- Ga$_{2}$PdNi (space group #4): DFT (r2SCAN) absorption cross section per unit volume of a small sphere in water from 400 to 700 nm 14 μm²/μm³, absorption cross section per unit volume of a small sphere in water from 700 to 1350 nm 4.7 μm²/μm³
- Pt$_{2}$Pr$_{3}$ (space group #148): DFT (r2SCAN) absorption cross section per unit volume of a small sphere in water from 400 to 700 nm 22 μm²/μm³, absorption cross section per unit volume of a small sphere in water from 700 to 1350 nm 5.1 μm²/μm³
- Ga$_{2}$CuRh$_{3}$ (space group #164): DFT (r2SCAN) absorption cross section per unit volume of a small sphere in water from 400 to 700 nm 16 μm²/μm³, absorption cross section per unit volume of a small sphere in water from 700 to 1350 nm 6.6 μm²/μm³
- Pd$_{5}$Ba$_{2}$Si$_{4}$ (space group #64): DFT (r2SCAN) absorption cross section per unit volume of a small sphere in water from 400 to 700 nm 22 μm²/μm³, absorption cross section per unit volume of a small sphere in water from 700 to 1350 nm 7.2 μm²/μm³
- MnCo5 (space group P4/mmm): DFT (r2SCAN) absorption cross section per unit volume of a small sphere in water from 400 to 700 nm 14 μm²/μm³, absorption cross section per unit volume of a small sphere in water from 700 to 1350 nm 5.5 μm²/μm³
- ZnAu$_{6}$Ca (space group #123): DFT (r2SCAN) absorption cross section per unit volume of a small sphere in water from 400 to 700 nm 27 μm²/μm³, absorption cross section per unit volume of a small sphere in water from 700 to 1350 nm 3.9 μm²/μm³
- SnIn$_{3}$Pt$_{2}$Sr$_{2}$ (space group #8): DFT (r2SCAN) absorption cross section per unit volume of a small sphere in water from 400 to 700 nm 19 μm²/μm³, absorption cross section per unit volume of a small sphere in water from 700 to 1350 nm 6.5 μm²/μm³
- PdSrLiP$_{2}$ (space group #119): DFT (r2SCAN) absorption cross section per unit volume of a small sphere in water from 400 to 700 nm 14 μm²/μm³, absorption cross section per unit volume of a small sphere in water from 700 to 1350 nm 15 μm²/μm³
- GaRu$_{6}$Ta$_{5}$ (space group #71): DFT (r2SCAN) absorption cross section per unit volume of a small sphere in water from 400 to 700 nm 8.4 μm²/μm³, absorption cross section per unit volume of a small sphere in water from 700 to 1350 nm 4.3 μm²/μm³
- CuPtYCa (space group #38): DFT (r2SCAN) absorption cross section per unit volume of a small sphere in water from 400 to 700 nm 23 μm²/μm³, absorption cross section per unit volume of a small sphere in water from 700 to 1350 nm 6.2 μm²/μm³
- Cu$_{2}$Zr (space group #63): DFT (r2SCAN) absorption cross section per unit volume of a small sphere in water from 400 to 700 nm 15 μm²/μm³, absorption cross section per unit volume of a small sphere in water from 700 to 1350 nm 4.0 μm²/μm³
- WIr2 (space group Cmcm): DFT (r2SCAN) absorption cross section per unit volume of a small sphere in water from 400 to 700 nm 8.0 μm²/μm³, absorption cross section per unit volume of a small sphere in water from 700 to 1350 nm 3.1 μm²/μm³
- AgCu$_{2}$Ca$_{2}$ (space group #127): DFT (r2SCAN) absorption cross section per unit volume of a small sphere in water from 400 to 700 nm 35 μm²/μm³, absorption cross section per unit volume of a small sphere in water from 700 to 1350 nm 4.8 μm²/μm³
- MnW$_{3}$B$_{4}$ (space group #25): DFT (r2SCAN) absorption cross section per unit volume of a small sphere in water from 400 to 700 nm 14 μm²/μm³, absorption cross section per unit volume of a small sphere in water from 700 to 1350 nm 4.3 μm²/μm³
- AgPtY$_{2}$ (space group #26): DFT (r2SCAN) absorption cross section per unit volume of a small sphere in water from 400 to 700 nm 24 μm²/μm³, absorption cross section per unit volume of a small sphere in water from 700 to 1350 nm 6.4 μm²/μm³
- PtCuBa$_{2}$O$_{6}$ (space group #164): r²SCAN+U absorption cross section per unit volume of a small sphere in water from 400 to 700 nm 12 μm²/μm³, absorption cross section per unit volume of a small sphere in water from 700 to 1350 nm 4.6 μm²/μm³